First-principles data

[optB86b-vdW] anatase TiO2 [I41/amd]: magnetic moment = 0.00 μB per formula unit
[HSE06] Ga2ScTlO6 [Cm]: magnetic moment = 0.00 μB per formula unit